First-principles data

With DFT-r2SCAN, we obtain for Ni3YKAs3O (space group P4/mmm) a volume of 18.0 Å³/atom.
Calculations on VO4Cl (space group P2_1) with r2SCAN+rVV10 yield a volume of 13.3 Å³/atom.